Simulation summary

r²SCAN predicts that Ta4GaC3 in P63/mmc has a superconducting gap Δ of 0.19 meV, a relative width of the superconducting gap distribution of 32 %, a London penetration depth λ<sub>L</sub> of 60 nm, a superconducting coherence length of 390 nm, a γ (with electron-phonon mass enhancement) of 7.9 mJ/(K² mol of formula units) and a N_↑(E<sub>F</sub>) + N_↓(E<sub>F</sub>) of 0.28 per eV per atom.
r²SCAN gives Y<sub>5</sub>Ge<sub>4</sub> in #64 a superconducting gap Δ of 0.15 meV, a relative width of the superconducting gap distribution of 100 %, a London penetration depth λ<sub>L</sub> of 110 nm, a superconducting coherence length of 310 nm, a γ (with electron-phonon mass enhancement) of 13 mJ/(K² mol of formula units) and a N_↑(E<sub>F</sub>) + N_↓(E<sub>F</sub>) of 0.40 per eV per atom.
r²SCAN gives Al<sub>3</sub>Au<sub>4</sub>MgSr<sub>2</sub> in #115 a superconducting gap Δ of 0.20 meV, a relative width of the superconducting gap distribution of 39 %, a London penetration depth λ<sub>L</sub> of 53 nm, a superconducting coherence length of 400 nm, a γ (with electron-phonon mass enhancement) of 20 mJ/(K² mol of formula units) and a N_↑(E<sub>F</sub>) + N_↓(E<sub>F</sub>) of 0.52 per eV per atom.
r²SCAN gives AlNb<sub>4</sub>C<sub>3</sub> MAX phase a superconducting gap Δ of 0.049 meV, a London penetration depth λ<sub>L</sub> of 76 nm, a superconducting coherence length of 1300 nm, a γ (with electron-phonon mass enhancement) of 7.2 mJ/(K² mol of formula units), a N_↑(E<sub>F</sub>) + N_↓(E<sub>F</sub>) of 0.28 per eV per atom and an intraband plasma frequency Ω<sub>p</sub> of 3.1 eV.
r²SCAN gives PdRhGe<sub>2</sub> in #26 a superconducting gap Δ of 0.13 meV, a relative width of the superconducting gap distribution of 64 %, a London penetration depth λ<sub>L</sub> of 66 nm, a superconducting coherence length of 530 nm, a γ (with electron-phonon mass enhancement) of 5.0 mJ/(K² mol of formula units) and a N_↑(E<sub>F</sub>) + N_↓(E<sub>F</sub>) of 0.36 per eV per atom.